DFT results

optB88-vdW gives hexagonal MgAu2Ga in No. 194 (remark: doubtful: it includes the strain energy of another functional's geometry) a ΔHf of -0.4 eV/atom.
MACE-MPA-0+D3(BJ) (machine-learned potential) gives tetragonal NaZnHgGaO4 in No. 82 a ΔHf of -1.5 eV/atom.
r2SCAN gives monoclinic Ba3RhAs3 in No. 11 (no spin) a ΔHf of -1.0 eV/atom.
r²SCAN+U+rVV10 gives monoclinic CoSn2O2F3 in No. 7 a ΔHf of -2.0 eV/atom.
HSE06+D3 gives monoclinic LiBO2 a ΔHf of -2.5 eV/atom. When it is measured, the formation enthalpy is -1032.2 kJ/mol (298.15 K).
PBEsol predicts that tetragonal Al5PtNi2 in No. 139 has a ΔHf of -0.6 eV/atom.
r2SCAN predicts that hexagonal NaBaBi in No. 189 has a ΔHf of -1.0 eV/atom.
MACE-MPA-0 (machine-learned potential) gives orthorhombic GaAlBAs3 in No. 44 a ΔHf of -0.1 eV/atom.
r2SCAN predicts that tetragonal Mg5Zn4Al4 in No. 87 has a ΔHf of 0.0 eV/atom.
r2SCAN gives triclinic HfTi2Nb3 in No. 2 a ΔHf of 0.1 eV/atom.
r²SCAN+rVV10 gives tetragonal CdBe3Te4 in No. 121 a ΔHf of -0.4 eV/atom.
PBEsol gives tetragonal Ti2MnPt2CoAl2 in No. 115 a ΔHf of -0.7 eV/atom.
LDA predicts that orthorhombic Sn2Te in No. 63 has a ΔHf of 0.0 eV/atom.
rVV10 gives monoclinic VSCl in No. 12 a ΔHf of -1.2 eV/atom.
TPSS predicts that A-type Lu2O3 in No. 164 (remark: doubtful: it includes the strain energy of another functional's geometry) has a ΔHf of -3.6 eV/atom. Experimentally, Lu2O3 (Ia-3) has a formation enthalpy of -1878.2 kJ/mol (298.15 K).
r2SCAN predicts that monoclinic BaUTiO6 in No. 14 has a ΔHf of -3.4 eV/atom.
r2SCAN gives La4ScZn5 in P4/mmm a ΔHf of -0.3 eV/atom.
r²SCAN+rVV10 predicts that monoclinic Cu9CoO5 in No. 13 has a ΔHf of -0.5 eV/atom.
LDA predicts that trigonal RbKPdC2 in No. 156 has a ΔHf of 0.1 eV/atom.
r2SCAN predicts that monoclinic Cs2SrGe2Se4 in No. 12 has a ΔHf of -1.1 eV/atom.
r2SCAN predicts that Fe3Si in Fm-3m has a ΔHf of -0.2 eV/atom. Experiment gives Fe3Si (Fm-3m) a formation enthalpy of -93.8 kJ/mol (298 K).
r2SCAN gives Ba2PdZn3Ga4 in P-4m2 a ΔHf of -0.4 eV/atom.
LAK gives monazite CePO4 a ΔHf of -3.3 eV/atom. In experiments on it, the formation enthalpy is -464.6 kcal/mol, or -3.358 eV/atom (monazite).
r2SCAN gives monoclinic Na3Th2PuN6 in No. 12 a ΔHf of -1.0 eV/atom.
HSE06 predicts that Sr3Ga2S6 in I4/mmm has a ΔHf of -1.5 eV/atom.
r2SCAN predicts that orthorhombic KCuS2 in No. 63 has a ΔHf of -0.7 eV/atom.
HSE06 predicts that orthorhombic Ga4SnO7 in No. 31 has a ΔHf of -1.8 eV/atom.
r2SCAN predicts that monoclinic Y6BS5 in No. 12 has a ΔHf of -2.0 eV/atom.
r2SCAN gives trigonal Y3NiRh2 in No. 164 a ΔHf of -0.7 eV/atom.
WC gives rhombohedral Ga5NAs3Bi in No. 160 (remark: doubtful: it includes the strain energy of another functional's geometry) a ΔHf of -0.1 eV/atom.
r2SCAN gives cubic FrAu in No. 225 a ΔHf of -0.2 eV/atom.
r2SCAN gives cubic K2GdIrO6 in No. 225 a ΔHf of -1.9 eV/atom.